According to r2SCAN, Y2Zn16Ga (R3m) has a mean atoms-in-molecules (AIM) basin volume for Y of 16.4 Å³, a mean atoms-in-molecules (AIM) basin volume for Zn of 15.3 Å³ and a mean atoms-in-molecules (AIM) basin volume for Ga of 17.7 Å³.
According to r2SCAN, Li₃PaS₄ (P2/c, monoclinic) has a mean atoms-in-molecules (AIM) basin volume for Li of 3.9 Å³, a mean atoms-in-molecules (AIM) basin volume for Pa of 18.3 Å³ and a mean atoms-in-molecules (AIM) basin volume for S of 31.4 Å³.
At the r2SCAN+U level, As₂Co₈O₁₆Te (P2₁/c, monoclinic) shows a mean atoms-in-molecules (AIM) basin volume for Co of 9.8 Å³, a mean atoms-in-molecules (AIM) basin volume for As of 7.7 Å³, a mean atoms-in-molecules (AIM) basin volume for Te of 8.5 Å³ and a mean atoms-in-molecules (AIM) basin volume for O of 12.6 Å³.
According to r2SCAN, KTlZrF6 (P-31c) has a mean atoms-in-molecules (AIM) basin volume for K of 20.6 Å³, a mean atoms-in-molecules (AIM) basin volume for Tl of 33.5 Å³, a mean atoms-in-molecules (AIM) basin volume for Zr of 9.9 Å³ and a mean atoms-in-molecules (AIM) basin volume for F of 18.3 Å³.